w-boron nitride (P6₃mc, hexagonal)
functional: DFT (PBE)
cell volume (4 atoms): 23.87 Å³

RbPd₃Pb₂ (P6/mmm, hexagonal)
functional: DFT (r2SCAN)
cell volume: 143.4 Å³
number of atoms in the cell: 6